Simulation summary

| Compound | Symmetry | Theory | Remark | Result |
|---|---|---|---|---|
| Al2MgLa8 | Immm, orthorhombic | r2SCAN meta-GGA | - | colour CIELAB (L*) 86; colour CIELAB (a*) -1; colour CIELAB (b*) 2; colour CIELAB (C*) 2 |
| Ca10V3O24P3F2 | P-6, hexagonal | r2SCAN meta-GGA | - | mean phonon frequency (Ca) 207 cm-1; mean phonon frequency (V) 434 cm-1; mean phonon frequency (P) 642 cm-1; mean phonon frequency (O) 461 cm-1; mean phonon frequency (F) 222 cm-1 |
| Mg2Sc2Cu | I4/mmm | DFT-LDA | - | bulk modulus 60 GPa |
| amorphous Zn67Al33 oxide | - | r2SCAN+rVV10 | a learned potential made the glass; this method failed its lab check; its conductivities tend to be low | Allen-Feldman thermal conductivity at 300 K 0.769 W/(m K); thermal diffusivity at 300 K 0.303 mm²/s |